Calculated properties

compound, symmetry, functional, remark, formation energy per atom [eV per atom]
InHg2CsSe4, "I222, no. 23", HSE06, -, -0.69
Sn2MgO5, "Cmc21, no. 36", HSE06, -, -1.92
Al12Ir7Ca2, "P-6, no. 174", r²SCAN, -, -0.84
WSnCu6Se8, "F-43m, no. 216", r²SCAN, -, -0.37
hexagonal perovskite rubidium nickel chloride, -, r²SCAN+U, -, -1.56
ZrAsP, Pnma, r²SCAN, -, -0.98
AmBaF5, "C2/c, no. 15", r²SCAN, -, -4.10
B5N4As, Imm2, WC, doubtful: it includes the strain energy of another functional's geometry, -0.84